Computed values

| Formula | Symmetry | Functional | Result |
|---|---|---|---|
| lanthanum borogermanate | P3_1 | r²SCAN | volume of the conventional unit cell 292.8 Å³; number of formula units Z 3; volume per atom 12.20 Å³ |
| LaTa8C8 | Cmmm | r²SCAN | volume of the conventional unit cell 477.7 Å³; number of atoms in the cell 34; volume per atom 14.05 Å³ |
| Mo2CrTiN4 | P-3m1 | HSE12s | volume of the conventional unit cell 74.77 Å³; number of formula units Z 1 |
| Co2Ir3 | R-3m | r²SCAN | volume of the conventional unit cell (hexagonal axes, 15 atoms) 196.5 Å³ |
| Bi2Y3NaTe2 | R-3m | PBEsol | volume of the conventional unit cell (hexagonal axes) 732.5 Å³; number of formula units Z 3 |
| Sb2S3 | C2/m | LDA | volume of the conventional unit cell (Z = 4) 457.3 Å³ |
| Ga4Au3PdBa2 | P-4m2 | r²SCAN | volume of the conventional unit cell (10 atoms) 224.3 Å³ |
| Li2Cu3Al | R-3m | r²SCAN | volume of the conventional unit cell (hexagonal axes, Z = 3) 252.9 Å³ |
| PtRh9Co2 | P4/mmm | r²SCAN | volume of the conventional unit cell (Z = 1) 162.6 Å³ |
| Na2AlGaSe4 | I-4 | r2SCAN-L | volume of the conventional unit cell 413.9 Å³; number of formula units Z 2 |
| L12 Ga3Sc | - | r²SCAN | volume of the conventional unit cell (Z = 1) 67.56 Å³ |
| Au2CoTe5 | P-1 | r2SCAN+rVV10 | volume of the conventional unit cell 430.6 Å³; number of formula units Z 2 |
| MnBa2O3 | C222_1 | r2SCANh | volume of the conventional unit cell (48 atoms) 840.5 Å³; volume per atom 17.51 Å³ |
| SnGe | P6_3mc | PET-MAD-S 1.6 (machine-learned potential) | volume of the conventional unit cell 116.2 Å³; number of formula units Z 2 |
| Al4CN2O | I-42m | B3LYP | volume of the conventional unit cell (Z = 2) 174.3 Å³ |
| Ti2ZrPb3O9 | Pmm2 | r²SCAN | volume of the conventional unit cell 203.7 Å³; number of atoms in the cell 15 |
| CSi3 | P2_1/m | LDA | volume of the conventional unit cell (8 atoms) 117.8 Å³; volume per atom 14.72 Å³ |
| Sn2SiGe3 | P3m1 | PET-OMat-S (machine-learned potential) | volume of the conventional unit cell 163.2 Å³; number of atoms in the cell 6 |
| Hf3Ti3GeSi2 | P-62m | r2SCAN+D3(BJ)-ATM | volume of the conventional unit cell (Z = 1) 154.0 Å³ |
| Nb2Ti2C3N | R-3m | r²SCAN | volume of the conventional unit cell (hexagonal axes) 253.4 Å³; number of formula units Z 3 |
| MnMoAs | P-43m | PBEsol | volume of the conventional unit cell (12 atoms) 181.0 Å³; volume per atom 15.09 Å³ |
| ZnSrO | P4/nmm | r²SCAN | volume of the conventional unit cell (6 atoms) 101.8 Å³ |
| Nb5TaC6 | Amm2 | PET-OMat-S (machine-learned potential) | volume of the conventional unit cell 281.5 Å³; number of atoms in the cell 24; volume per atom 11.73 Å³ |
| WCo | Pm-3m | PBEsol | volume of the conventional unit cell 26.03 Å³; number of formula units Z 1; volume per atom 13.02 Å³ |